Calculated properties

PET-OMat-S (machine-learned potential) predicts that CsCl-type ruthenium monoaluminide (under +3% shear between [110] and [001]) has a strain energy per atom of 4.809 meV per atom and a stress in shear of 3.746 GPa.
r²SCAN gives monoclinic MoO2 (P21/c) an integrated solar absorptance A_sol of an optically flat surface of 58 %, a plasmonic figure of merit −ε′/ε″ at 633 nm of 0.30, a reflectance at 633 nm of 42 %, a visible light transmittance of a film 10 nm thick of 72 %, a ΔR between polarizations at 633 nm of 20 points and a CIELAB a* − b* of 10.
r²SCAN gives LaScIrO6 (C2/m) a theoretical density of 6.35 g/cm³, an energy above the convex hull of competing phases of 24 meV per atom and a cohesive energy of 6.01 eV/atom.
r²SCAN gives PtCuAl3 (P3m1) (on the lattice of CoCuAl3) an average DOS within approximately ±0.2 eV of the Fermi level of 0.182 states/eV per atom, a polarization-averaged intraband plasma energy of 5.662 eV, an ωp (basal plane) of 5.942 eV, a bare c-axis plasma frequency ωp,c of 5.056 eV, a mean ρ0 × λ over crystal directions of 15.37 10⁻¹⁶ Ω m² and a resistivity–mean free path product in the basal plane of 14.08 10⁻¹⁶ Ω m².
PBE+D3 gives MgZn2Cd3O6 (Cm) a formation enthalpy of -1.42 eV/atom.
r²SCAN gives K2IrO3 (Immm) (remark: the magnetic order is undecided) a maximum on-site magnetic moment of 0.64 μB, a magnetisation μ0M of 0.00 T, an absolute DOS spin polarization at EF of 0.0 % and an energy by which FM order is favored over the best competing order of -3 meV per magnetic atom.
GGA-PBE predicts that LaTe (Pm-3m) has a maximum on-site magnetic moment of 0.25 μB, a magnetisation μ0M of 0.09 T, an absolute DOS spin polarization at EF of 9 % and an energy by which FM order is favored over the best competing order of 15 meV per magnetic atom.
GGA-PBE gives LaBiAl2O6 (R32) (under +3.38% shear between [1-100] and [0001]) (remark: doubtful: the cells may differ in a second way, such as a distortion that only some of them made, so their differences needn't come from the stated change) a mh* (harmonic average over directions) of 1.462 m_0.
r²SCAN predicts that L12 ZrIr3 has an EPC constant λ of 0.320 and a mean free path of electrons at room temperature of 11.19 nm.
r²SCAN predicts that SrPt2Ga2 (P4/nmm) has a theoretical density of 10.37 g/cm³, an energy above the convex hull of competing phases of -27 meV per atom, a cohesive energy of 4.70 eV/atom and a density of states at the Fermi level of 0.51 per eV per atom.
r2SCAN+D4, from the optical spectrum predicts that CdI2-type titanium(IV) telluride has an ωp,intra of 2.62 eV.
GGA-PBEsol gives CuPd (Pm-3m) (in the unit cell of BePd) a bulk resistivity at room temperature of 2.7 μΩ cm.
r²SCAN gives GdPd2Ga (Pnma) a theoretical density of 9.88 g/cm³, an energy above the convex hull of competing phases of -19 meV per atom, a cohesive energy of 4.65 eV/atom and a density of states at the Fermi level of 0.52 per eV per atom.
r2SCAN+rVV10 gives barium hexaselenodiphosphate(IV) (P21/c) (remark: without LO-TO splitting) a highest Γ-point phonon frequency of 482 1/cm.
r2SCAN, quasi-harmonic to first order gives Na2AgP (Cmcm) a mean linear thermal expansion coefficient at room temperature from r2SCAN of 27.0 ppm/K and a mode-averaged Grüneisen parameter at room temperature calculated with the r²SCAN functional of 1.49.
GGA-PBEsol predicts that Mg3Hf2Zr (P-3m1) has a formation enthalpy of 0.01 eV/atom.